solid hydrogen peroxide (HO) (P41212), at 4 GPa / HSE06+BSE / binding energy of the lowest direct exciton 3.535 eV / energy of the lowest bright exciton 4.275 eV / refractive index at 589 nm with excitons 1.635